First-principles data

Calculations on ordered Sr₀.₅Ca₀.₅CuGe (space group P-3m1, #164) with DFT (r2SCAN) yield a magnetic moment per atom of 0.07 μ_B/atom. Calculations on Sc₃Zr₂TiCo₆ (space group Cmmm, #65) ((001) biaxial strain, ε = -1.2%) with DFT (r2SCAN) (remark: doubtful) yield a magnetic moment per atom of 0.29 μ_B/atom. Calculations on Cd7(SH)S6Cl (space group P21/m) with HSE06+D3 yield a magnetic moment per atom of 0.00 μ_B/atom. With hybrid DFT (HSE06), we obtain for langasite-type Sr₃Al₃TaSi₂O₁₄ a magnetic moment per atom of 0.00 μ_B/atom.